First-principles data

Task: estimate the DFT-r2SCAN result for La6NiSn2 (No. 189).
Answer: distance to the convex hull 27 meV atom⁻¹, atomisation energy per atom 4.41 eV/atom, DOS at EF 0.82 per eV per atom, bare linear specific-heat coefficient γb 17.46 mJ/(mol K²), density 6.66 g/cc and ΔEf with SOC -0.549 eV/atom

Q: What does DFT-r2SCAN give for ScRh3Sn2 (P-3m1)?
A: The distance to the convex hull is 60 meV atom⁻¹, the atomisation energy per atom is 5.21 eV/atom, the DOS at EF is 0.63 per eV per atom, the bare linear specific-heat coefficient γb is 8.88 mJ/(mol K²), the density is 9.79 g/cc and the ΔEf with SOC is -0.725 eV/atom.

Task: estimate the DFT-r2SCAN result for CrSb2Ti5 (No. 140).
Answer: distance to the convex hull 44 meV atom⁻¹, atomisation energy per atom 4.38 eV/atom, DOS at EF 0.73 per eV per atom, bare linear specific-heat coefficient γb 13.84 mJ/(mol K²), density 6.26 g/cc and ΔEf with SOC -0.384 eV/atom

Task: estimate the r2SCAN+rVV10 result for CaLa2OSn (No. 123).
Answer: distance to the convex hull 66 meV atom⁻¹, atomisation energy per atom 5.10 eV/atom, DOS at EF 0.74 per eV per atom, bare linear specific-heat coefficient γb 8.70 mJ/(mol K²), density 6.10 g/cc and ΔEf with SOC -1.701 eV/atom

Q: What does DFT-r2SCAN give for AgSi23 (No. 223)?
A: The distance to the convex hull is 136 meV atom⁻¹, the atomisation energy per atom is 4.46 eV/atom, the DOS at EF is 0.11 per eV per atom, the bare linear specific-heat coefficient γb is 6.0 mJ/(mol K²) and the density is 2.37 g/cc.

Task: estimate the DFT-r2SCAN result for Ga2Ir3La5 (No. 199).
Answer: distance to the convex hull 0.0 meV atom⁻¹, atomisation energy per atom 5.47 eV/atom, DOS at EF 1.12 per eV per atom, bare linear specific-heat coefficient γb 26.3 mJ/(mol K²), density 9.44 g/cc and ΔEf with SOC -0.783 eV/atom

Task: estimate the DFT-r2SCAN result for Ge13PSi17Zn (No. 1).
Answer: distance to the convex hull 50 meV atom⁻¹, atomisation energy per atom 4.18 eV/atom, DOS at EF 0.15 per eV per atom, bare linear specific-heat coefficient γb 11.2 mJ/(mol K²) and density 3.73 g/cc

Q: What does DFT-r2SCAN give for BiO8TeY2 (No. 65)?
A: The distance to the convex hull is 114 meV atom⁻¹, the atomisation energy per atom is 5.21 eV/atom, the DOS at EF is 0.14 per eV per atom, the bare linear specific-heat coefficient γb is 4.0 mJ/(mol K²), the density is 6.30 g/cc and the ΔEf with SOC is -2.205 eV/atom.

Task: estimate the DFT-r2SCAN result for Hf3Rh12Sc (No. 123).
Answer: distance to the convex hull 2 meV atom⁻¹, atomisation energy per atom 6.27 eV/atom, DOS at EF 0.86 per eV per atom, bare linear specific-heat coefficient γb 32.5 mJ/(mol K²), density 12.59 g/cc and ΔEf with SOC -0.742 eV/atom

Task: estimate the DFT-r2SCAN result for LaAg3Al2 (Cmmm).
Answer: distance to the convex hull 0.0 meV atom⁻¹, atomisation energy per atom 3.65 eV/atom, DOS at EF 0.40 per eV per atom, bare linear specific-heat coefficient γb 5.70 mJ/(mol K²) and density 7.09 g/cc

Q: What does DFT-r2SCAN give for Al2Ga2NiY (No. 63)?
A: The distance to the convex hull is 50 meV atom⁻¹, the atomisation energy per atom is 4.21 eV/atom, the DOS at EF is 0.31 per eV per atom, the bare linear specific-heat coefficient γb is 4.38 mJ/(mol K²) and the density is 5.56 g/cc.

Q: What does DFT-r2SCAN give for NiPtRhRu (No. 119)?
A: The distance to the convex hull is 72 meV atom⁻¹, the atomisation energy per atom is 5.52 eV/atom, the DOS at EF is 0.95 per eV per atom, the bare linear specific-heat coefficient γb is 8.96 mJ/(mol K²), the density is 14.31 g/cc and the ΔEf with SOC is 0.001 eV/atom.

Q: What does r2SCAN+U give for rhombohedral Mn7O12Pr?
A: The distance to the convex hull is 12 meV atom⁻¹, the DOS at EF is 0.11 per eV per atom, the bare linear specific-heat coefficient γb is 5.0 mJ/(mol K²), the density is 5.70 g/cc and the total magnetic moment μ_tot excluding 4f electrons is 28.00 μB per formula unit.

Q: What does DFT-r2SCAN give for NiPt2 (No. 164)?
A: The distance to the convex hull is 0.0 meV atom⁻¹, the atomisation energy per atom is 5.47 eV/atom, the DOS at EF is 0.48 per eV per atom, the bare linear specific-heat coefficient γb is 3.42 mJ/(mol K²), the density is 17.59 g/cc and the ΔEf with SOC is -0.118 eV/atom.

Q: What does DFT-r2SCAN give for Ga4IrSr2Zn3 (No. 115)?
A: The distance to the convex hull is 60 meV atom⁻¹, the atomisation energy per atom is 3.08 eV/atom, the DOS at EF is 0.45 per eV per atom, the bare linear specific-heat coefficient γb is 10.6 mJ/(mol K²), the density is 7.07 g/cc and the ΔEf with SOC is -0.426 eV/atom.

Task: estimate the DFT-r2SCAN result for Au14PdSn (No. 38).
Answer: distance to the convex hull 28 meV atom⁻¹, atomisation energy per atom 3.49 eV/atom, DOS at EF 0.29 per eV per atom, bare linear specific-heat coefficient γb 11.0 mJ/(mol K²), density 17.55 g/cc and ΔEf with SOC -0.033 eV/atom